TlNa$_{3}$At$_{4}$ (Cmmm, No. 65) by HSE06 => theoretical VBM–CBM gap 3.1 eV
In$_{2}$Pt$_{2}$B (Immm, No. 71) by LDA => theoretical VBM–CBM gap 0.0 eV
Si$_{5}$Ge$_{6}$C (Pm, No. 6), external pressure of 3 GPa by HSE06 => theoretical VBM–CBM gap 0.0 eV
Mg$_{2}$AgK$_{3}$Cl$_{9}$ (C2/m, No. 12) by HSE06 => theoretical VBM–CBM gap 1.0 eV
Ir$_{2}$Mg$_{2}$Sr, (100) slab, ~11 Å thick, indexed on the ordered crystal's axes, outermost Ir replaced by Rh by r²SCAN => theoretical VBM–CBM gap 0.0 eV
GePbC (I$\bar{4}$m2, No. 119) by LAK => theoretical VBM–CBM gap 0.0 eV